Calculated properties

rVV10 gives α-PbO a conventional cell volume (Z = 2) of 83.13 Å³.
optPBE-vdW predicts that Pd3Sn (R-3m) has a conventional cell volume (hexagonal axes) of 200.3 Å³, a number of formula units Z of 3 and a volume per atom of 16.69 Å³.
r²SCAN gives tetragonal BeSe (P4₂/mnm) a conventional cell volume of 144.4 Å³, a number of atoms in the cell of 8 and a volume per atom of 18.05 Å³.
r²SCAN predicts that trigonal BaCa₂O₃ (P3̄m1) has a conventional cell volume (6 atoms) of 96.24 Å³.
PET-OMAD-S (machine-learned potential) predicts that rhombohedral Ti₂Pt₂GePb (R3m) has a conventional cell volume (hexagonal axes) of 339.1 Å³, a number of formula units Z of 3 and a volume per atom of 18.84 Å³.
r²SCAN predicts that rhombohedral Li₂Rh₅Zn₂Ga (R3̄m) has a conventional cell volume (hexagonal axes, 30 atoms) of 387.6 Å³ and a volume per atom of 12.92 Å³.
GGA-PBE gives tetragonal Ba₃TiS₅ (I4/mcm) a conventional cell volume (Z = 4) of 1010 Å³.
GGA-PBEsol predicts that rhombohedral CaLa₂ZrO₆ (R3̄) has a conventional cell volume (hexagonal axes) of 439.4 Å³ and a number of atoms in the cell of 30.